Calculated properties

compound	symmetry	case	method	remark	result
2H-molybdenum disulfide	-	V_Mo-Se_S associate	HSE06	Se_S–v_Mo(-3) may not be converged	total magnetic moment in charge state -3 1 Bohr magnetons
Si (silicon)	-	O_i-Sb_Si associate	HSE06	-	total magnetic moment in charge state +1 0 Bohr magnetons
θ-alumina	#12	N_O-N_O associate	HSE06	-	total magnetic moment in charge state +3 1 Bohr magnetons; total magnetic moment in charge state +2 0 Bohr magnetons; total magnetic moment in charge state 0 0 Bohr magnetons; total magnetic moment in charge state -2 0 Bohr magnetons
cubic C (carbon)	#227	V_C-Sn_C associate	HSE06	-	total magnetic moment in charge state +2 0 Bohr magnetons; total magnetic moment in charge state +1 1 Bohr magnetons; total magnetic moment in charge state 0 2 Bohr magnetons; total magnetic moment in charge state -1 1 Bohr magnetons; total magnetic moment in charge state -2 0 Bohr magnetons
CaF2	Fm-3m	Y on Ca's site next to Y on Ca's site	HSE06	the host may rearrange around Y_Ca–Y_Ca(-2)	total magnetic moment in charge state -2 2 Bohr magnetons
monoclinic HfO2	P21/c	Ta on Hf's site next to interstitial H	HSE06	-	total magnetic moment in charge state +2 0 Bohr magnetons; total magnetic moment in charge state 0 0 Bohr magnetons; total magnetic moment in charge state -1 1 Bohr magnetons; total magnetic moment in charge state -2 2 Bohr magnetons
GaN (gallium nitride)	-	P_N-Li_Ga associate	HSE06	Li_Ga–P_N can rearrange into a lower defect	total magnetic moment in charge state -1 1 Bohr magnetons; total magnetic moment in charge state -2 0 Bohr magnetons
GaAs (gallium arsenide)	-	Li_i	HSE06	-	total magnetic moment in charge state +1 0 Bohr magnetons